DFT results

## V14PdIr [Pm-3m, cubic]
mBEEF results
cell volume V: 211.7 Å³
number of formula units Z: 1

## CoNiSi2 [P21]
r2SCAN results
unit cell volume: 172.3 Å³
number of atoms in the cell: 16

## ZrNbSi2Bi2 [P4mm, tetragonal]
WC results
volume of the unit cell (6 atoms): 120.6 Å³

## TaAlCo3Cu [R3m, rhombohedral]
PBEsol results
unit cell volume (hexagonal axes, 18 atoms): 218.7 Å³

## In4PAs3 [R3m, rhombohedral]
PET-OMat-S (machine-learned potential) results
conventional cell volume (hexagonal axes): 692.1 Å³
number of formula units Z: 3

## Ta3Au [Cmmm, orthorhombic]
r2SCAN results
conventional cell volume (8 atoms): 141.9 Å³

## Ta3Te4 [P63/m, hexagonal]
r2SCAN+rVV10 results
unit cell volume: 359.7 Å³
number of formula units Z: 2

## FeZr(BO3)2 [R-3, rhombohedral]
PBE results
conventional cell volume (hexagonal axes): 310.2 Å³
number of formula units Z: 3

## Rb2HfS3 [C2/m, monoclinic]
r2SCAN+rVV10 results
cell volume: 789.8 Å³
number of atoms in the cell: 24

## GaAlP2 [R3m, rhombohedral]
PBE+D3 results
volume of the conventional unit cell (hexagonal axes): 494.7 Å³
number of formula units Z: 6

## KHg2AlS4 [I222, orthorhombic]
SevenNet-l3i5 (machine-learned potential) results
unit cell volume: 446.8 Å³
number of formula units Z: 2

## Ca2BN2(N3) [C2/m, monoclinic]
r2SCAN results
volume of the conventional unit cell: 244.8 Å³
number of atoms in the cell: 16
volume per atom: 15.30 Å³

## Zn2ZrTi2SnO10 [Cm, monoclinic]
HSE06 results
unit cell volume: 394.9 Å³
number of atoms in the cell: 32
volume per atom: 12.34 Å³

## BiSb [F-43m, cubic]
PET-OMAD-S (machine-learned potential) results
cell volume (8 atoms): 345.2 Å³
volume per atom: 43.16 Å³

## Rb5Np2F12 [C2/m]
r2SCAN results
conventional cell volume: 772.2 Å³
number of atoms in the cell: 38

## Li3YBr6 [C2, monoclinic]
r2SCAN+rVV10 results
unit cell volume (20 atoms): 512.0 Å³
volume per atom: 25.60 Å³

## Na3CeEr2S6 [C2/m, monoclinic]
r2SCAN results
conventional cell volume (Z = 2): 553.0 Å³

## BeCoRhO4 [Pnma, orthorhombic]
r2SCAN+U results
cell volume: 266.8 Å³
number of formula units Z: 4

## LiAuGe2 [P-6m2]
HSE06 results
cell volume: 136.5 Å³
number of atoms in the cell: 4
volume per atom: 34.11 Å³

## Rb3GaSb2 [Ibam, orthorhombic]
r2SCAN+rVV10 results
conventional cell volume: 971.3 Å³
number of atoms in the cell: 24

## Y2Ni2Cu3 [C2/m, monoclinic]
r2SCAN results
volume of the unit cell: 225.1 Å³
number of formula units Z: 2

## Co2TiSi2 [I4/mmm, tetragonal]
HSE12s results
volume of the unit cell: 122.3 Å³
number of formula units Z: 2

## Ga2AlP3 [P3m1, trigonal]
MACE-MPA-0 (machine-learned potential) results
unit cell volume (Z = 2): 251.3 Å³
volume per atom: 20.94 Å³

## ScCu14Al [Amm2]
r2SCAN results
unit cell volume: 390.4 Å³
number of formula units Z: 2